{"formula": "brownmillerite Sr2In2O5", "case": "N incorporated on the O sublattice (N(O)), 4b (0.25, 0.62, 0.39)", "xc": "r²SCAN with HSE06 band edges", "acceptor ionization energy (0/1−) [eV]": 0.91, "(0/1−) charge transition level below the CBM [eV]": 1.40}
{"formula": "ordered PbZr0.2Ti0.8O3", "sg": "Cmm2", "xc": "r²SCAN", "mean LO phonon frequency ωLO [meV]": 60}
{"formula": "Sr2HfBiO6", "sg": "P21/c", "xc": "SevenNet-l3i5 (machine-learned potential)", "formation enthalpy [eV/atom]": -2.58}
{"formula": "YSc2InN4", "sg": "I4/mmm", "case": "-1% axial strain in the [110] direction", "xc": "r²SCAN", "total energy per atom referenced to zero strain [meV atom⁻¹]": 1.362, "uniaxial stress (+ tensile, − compressive) [GPa]": -3.219}
{"formula": "hcp Os", "xc": "PBEsol with spin–orbit coupling", "superconducting critical temperature Tc at μ* = 0.10 [K]": 0.99, "superconducting critical temperature Tc at μ* = 0.16 [K]": 0.14}
{"formula": "ordered CrSeCl0.5I0.5", "sg": "Pmm2", "case": "Br incorporated on the I sublattice (Br(I)), substitution level 1/4", "xc": "r²SCAN+rVV10", "net magnetic moment of the simulation cell (spin only) [μB]": 24, "largest atomic spin magnetic moment [μB]": 3.016}
{"formula": "Y6ZnSe5", "sg": "C2/m", "xc": "r²SCAN", "density of electronic states at εF [per eV per atom]": 0.32}
{"formula": "SrAs", "sg": "P-62m", "xc": "r²SCAN+rVV10", "rms vibrational amplitude of strontium in the c direction at 298 K [Å]": 0.097, "rms thermal displacement of Sr atoms normal to the c axis at 298 K [Å]": 0.097, "rms vibrational amplitude of arsenic in the c direction at 298 K [Å]": 0.094, "rms thermal displacement of As atoms normal to the c axis at 298 K [Å]": 0.101}
{"formula": "K3PmAc2S6", "sg": "C2/m", "xc": "HSE06", "remark": "4f levels left out", "calculated energy band gap [eV]": 3.52}
{"formula": "antifluorite Mg2Pb", "measured": "C11 71.7 GPa, C12 22.1 GPa, C44 30.9 GPa", "xc": "r²SCAN", "C11 [GPa]": 79.9, "C12 [GPa]": 23.2, "C44 [GPa]": 36.4}
{"formula": "AgC2N3", "sg": "Pnma", "case": "+1% biaxial strain in the (001) plane", "xc": "HSE06", "calculated energy band gap [eV]": 4.93}
{"formula": "Rh4GaSi3", "sg": "R3", "xc": "r²SCAN", "formation enthalpy [eV/atom]": -0.77}
{"formula": "BaIn2O4", "sg": "P21/c", "case": "p-type carriers", "xc": "r²SCAN with spin–orbit coupling", "Seebeck coefficient at 600 K and a carrier concentration of 1e+18 cm⁻³ [μV/K]": 693, "Seebeck coefficient at 600 K and a carrier concentration of 1e+19 cm⁻³ [μV/K]": 494, "Seebeck coefficient at 600 K and a carrier concentration of 1e+20 cm⁻³ [μV/K]": 294, "Seebeck coefficient at 600 K and a carrier concentration of 1e+21 cm⁻³ [μV/K]": 84}
{"formula": "SiO2(001) [P41212] on a RuAl(110) substrate", "xc": "r²SCAN+rVV10", "remark": "an idealized interface; this method failed its lab check", "high-frequency (clamped-ion) inverse interface capacitance [m²/F]": -0.3, "added EOT (electronic response only) [Å]": -0.1}
{"formula": "Ca3CdSe4", "sg": "P4/mmm", "xc": "r²SCAN+rVV10", "ΔE(VB1–VB2) [eV]": 0.48}
{"formula": "LiBa2Pd4Bi3", "sg": "P-4m2", "xc": "r²SCAN+rVV10", "unscreened Drude plasma frequency ħω_p [eV]": 3.12, "lowest bare plasma energy over all polarisations [eV]": 1.85, "energy of the lowest plasmon mode [eV]": 10.81, "negative of the ratio of the real to the imaginary part of the permittivity at 633 nm": 0.16, "solar energy absorption of an opaque layer [%]": 50, "light transmittance τv of a 10 nm layer [%]": 47}
{"formula": "TlCaPuBr6", "sg": "P-31c", "xc": "r²SCAN+rVV10", "atomic volume [Å³/atom]": 36.5}
{"formula": "Si5C", "sg": "Cmc21", "case": "Ge incorporated on the C sublattice (Ge(C)), substitution level 1/6", "xc": "HSE06", "remark": "doubtful: the average over energy may be far from the value at the Fermi level itself, and can even change the other way", "electronic DOS in a window of about ±0.4 eV centered on the Fermi energy [states/eV per atom]": 0.021}
{"formula": "SrCoP", "sg": "P4/nmm", "xc": "r²SCAN+rVV10", "small-sphere absorption in water over the 400–700 nm range [μm²/μm³]": 30, "small-sphere absorption in water over the 700–1350 nm range [μm²/μm³]": 9.7}
{"formula": "LaNiRuB2 (001) surface", "sg": "I-4m2", "case": "terminated by half a layer of La, with B beneath", "xc": "r²SCAN", "E_vac − EF [eV]": 1.75}
{"formula": "CoSbSe", "sg": "Pbca", "xc": "r²SCAN", "formation enthalpy [eV/atom]": -0.29}
{"formula": "Li4MnTiO6", "sg": "C2", "xc": "r²SCAN+U", "K/G": 1.45, "longitudinal speed of sound [km s⁻¹]": 7.91, "vt [km s⁻¹]": 4.74, "mean sound velocity vm [km s⁻¹]": 5.24, "characteristic Debye temperature Θ [K]": 763, "minimum lattice contribution to the thermal conductivity [W/(m K)]": 2.3}
{"formula": "MoS2", "sg": "P63/mmc", "xc": "r²SCAN and r²SCAN+rVV10", "remark": "has imaginary modes", "highest longitudinal-optic (LO) polar mode frequency [1/cm]": 472}
{"formula": "HgInSbSe", "sg": "R3m", "xc": "rMS-RPBEl", "formation enthalpy [eV/atom]": -0.17}